Simulation summary

Compound  Symmetry  Theory  Theoretical band gap [eV]
Cu₂CdSiSe₂S₂  C2  HSE06  1.9
WNi₃Cd₂  P4/mmm  MS0  0.0
PdSn₆  P4/mmm  r2SCAN  0.0
Ag2ZnSnS2Te2  Fmm2  PBEsol  0.0